DFT results

GGA-PBE predicts that Sr2NiO2Cl2 [I4/mmm] has a heat of formation of -2.08 eV per atom. r²SCAN gives CeLa2O5 [R-3m, no. 166] a heat of formation of -3.69 eV per atom. r²SCAN predicts that CdPd5As [P4/mmm, no. 123] has a heat of formation of -0.41 eV per atom. optB86b-vdW gives Nb2TiS6 [Cm, no. 8] a heat of formation of -1.15 eV per atom. LDA gives GaCdBa [P-6m2, no. 187] a heat of formation of -0.36 eV per atom. r²SCAN+rVV10 predicts that NaCs2P [P6_3/mmc, no. 194] has a heat of formation of -0.39 eV per atom. r²SCAN gives double perovskite YNMO a heat of formation of -2.86 eV per atom. r²SCAN+rVV10 gives MgSr2O2Cl2 [C2/m, no. 12] a heat of formation of -2.84 eV per atom. r²SCAN predicts that SnPb2Sr [P4/mmm, no. 123] has a heat of formation of -0.42 eV per atom. GGA-PBEsol predicts that AlBaSi [P-6m2, no. 187] has a heat of formation of -0.42 eV per atom. rev-vdW-DF2 predicts that tetradymite (Bi2Te2S) [R-3m, no. 166] has a heat of formation of -0.30 eV per atom. r²SCAN+U+rVV10 gives TiRbCl3 [Cmcm, no. 63] a heat of formation of -2.07 eV per atom. Measurements on TiRbCl3 (phase not stated) find a formation enthalpy of -246.6 kcal/mol. r²SCAN+U predicts that FeSbO4 [P21/c] has a heat of formation of -1.70 eV per atom. AM05 gives ZnPbSSe [P4/mmm, no. 123] a heat of formation of -0.30 eV per atom. HSE06+D3 gives Mg2Cu2Se3 [R-3m, no. 166] a heat of formation of -0.92 eV per atom. SevenNet-l3i5 (machine-learned potential) predicts that Zn3MgO4 [P-43m, no. 215] has a heat of formation of -1.73 eV per atom. GGA-PBE predicts that ZnLa2BaS5 [I4/mcm, no. 140] has a heat of formation of -1.89 eV per atom. GGA-PBE gives KMnF4 (potassium tetrafluoromanganate(III)) [P2_1/c, no. 14] a heat of formation of -2.64 eV per atom. SevenNet-0 (machine-learned potential) predicts that Ti2RuHfN4 [P4mm, no. 99] (remark: doubtful: it relaxed to a cell whose proportions differ from the given one's by over 8%) has a heat of formation of -1.19 eV per atom. r²SCAN+rVV10 gives MoBe2ZnN4 [I-4, no. 82] a heat of formation of -0.73 eV per atom. GGA-PBE gives RuLa2 [Fm-3m, no. 225] a heat of formation of -0.17 eV per atom. r²SCAN predicts that Li5Si3B5O16 [P-4, no. 81] has a heat of formation of -2.69 eV per atom. GGA-PBE predicts that ReVB2 [Amm2, no. 38] has a heat of formation of -0.57 eV per atom. GGA-PBEsol predicts that Al2SiO5 [Cmcm] has a heat of formation of -2.95 eV per atom. Experimentally, Al2SiO5 (phase not stated) has a formation enthalpy of -619.5 kcal/mol (298 K). r²SCAN predicts that monoclinic LiVO3 [C2/c] has a heat of formation of -2.53 eV per atom. GGA-PBE predicts that LiB6 (lithium hexaboride) [Pm-3m, no. 221] has a heat of formation of 0.02 eV per atom. r²SCAN+U gives Na2SrCoP2O8 [P2_1/c, no. 14] a heat of formation of -2.60 eV per atom. GGA-PBEsol predicts that Rb2CsOCl [I4/mcm, no. 140] has a heat of formation of -1.37 eV per atom. r²SCANh predicts that BiAcO2Se [Cm, no. 8] has a heat of formation of -2.21 eV per atom. GGA-PBEsol predicts that PtLaP [P-6m2, no. 187] has a heat of formation of -1.41 eV per atom. r²SCAN gives Zr5SiSb3 [P6_3/mcm, no. 193] a heat of formation of -0.90 eV per atom. GGA-PBE predicts that CoSi3P3 [Cm, no. 8] has a heat of formation of -0.33 eV per atom.